When cubic BaO3Zr is calculated with r²SCAN, the volume of the conventional unit cell is 74.82 Å³ and the number of atoms in the cell is 5.